Computed values

[VASP (PBEsol)] Rh Σ5(310) with B and Zr: γGB = -0.217 J/m^2, work of separation (WoS) = 5.00 J/m^2, excess free volume per unit boundary area = 1.24 Å
[DFT (PBE)] Nb-doped Cu Σ5(310) grain boundary: γGB = -0.202 J/m^2, segregation energy E_seg = -1.40 eV per solute, embrittling potency = -0.862 eV per solute, segregation energy ΔE_seg for the least favourably bound solute atom = -1.40 eV
[our DFT code (PBE) with saddles] 2-nm TiN containing (Mg, O) co-doped Σ5(210) grain boundaries: γGB = 1.46 J/m^2
[DFT (PBE)] Ti Σ7(21-30) grain boundary with two Re atoms: γGB = -0.367 J/m^2, work of separation (WoS) = 3.75 J/m^2, segregation energy E_seg = -1.13 eV per solute, segregation energy ΔE_seg for the least favourably bound solute atom = -1.29 eV